Calculations on trigonal Al₄GaZn₃ (No. 156) with r²SCAN yield a root-mean-square Fermi velocity of 12.07 10⁵ m/s, a plasma frequency along a of 8.46 eV, a plasma frequency along b of 8.46 eV and a plasma frequency along c of 8.84 eV.

Calculations on tetragonal Rb₄OBrI (No. 107) with r2SCAN+D3(BJ)-ATM (remark: doubtful) yield a static permittivity of 8.3.

Calculations on tetragonal TbOCl (No. 129) (600 K) with r²SCAN yield a lattice thermal conductivity within one 100 nm grain (a) of 3.4 W/(m K), a lattice thermal conductivity within one 100 nm grain (b) of 3.4 W/(m K) and a lattice thermal conductivity within one 100 nm grain (c) of 0.73 W/(m K).

Calculations on the point defect Nb_Fe in CuAl2-type Sn₂Fe (25% Nb doping) with HSE06 (remark: not the ground state) yield a density of states within about 0.4 eV of the Fermi level of 0.409 states/eV per atom, a spin polarisation near the Fermi level of 12.91 %, a net spin moment of the cell of 6.824 μB and a largest spin moment on one atom of 2.973 μB.

Calculations on triclinic CoSr₂O₄ (No. 1) with r2SCAN+U yield an energy above hull of 3 meV/atom and a density of 5.40 g/cm³.

Calculations on monoclinic Sc₆AsS₅ (No. 12) with r²SCAN yield an elastic constant (C11) of 175 GPa, an elastic constant (C12) of 56.6 GPa, an elastic constant (C13) of 76.1 GPa, an elastic constant (C22) of 176 GPa, an elastic constant (C23) of 75.2 GPa and an elastic constant (C33) of 157 GPa.

Calculations on tetragonal ZnCuPt₂ (No. 123) with HSE06 yield a volume of 13.9 Å³ per atom.

Calculations on NaTl2VCl6 (C2/m) with r2SCAN+U+rVV10 yield a distance to the next valence band of its spin of 0.09 eV.